DFT results

the 2D heterostructure ZrSeS/MoSSe was studied in r2SCAN+rVV10 with HSE06 band edges, where its conduction band offset of the top layer with respect to the bottom layer equals -1.19 eV.
Within r2SCAN+rVV10 with HSE06 band edges, the 2D heterostructure MoSTe/MoSeTe is found to have a conduction band offset of the top layer with respect to the bottom layer of 0.137 eV.